Calculated properties

[r²SCAN] rutile NbO₂ [P4₂/mnm]: Young's modulus = 268 GPa